DFT results

compound  method  remark  result
cubic TaN(100)/hexagonal Mg(101̄0) junction  r²SCAN+rVV10  -  work of separation 1.59 J/m²; shortest distance across 2.09 Å; contact potential -0.515 eV
monoclinic La₂Si₂O₇(100)/hexagonal BaAgSb(0001) junction  r²SCAN+rVV10  -  work of separation 1.23 J/m²; shortest distance across 2.57 Å; interface dipole -0.236 eV
cubic BaF₂(110)/NaCl-type LiI(100) junction  r²SCAN+rVV10  -  work of separation 0.559 J/m²; shortest distance across 1.83 Å; interface dipole -2.78 eV
B2 SmRh(110)/cubic ZrO₂(110) junction  r²SCAN+rVV10  this method failed a lab check: work of separation  work of separation 2.87 J/m²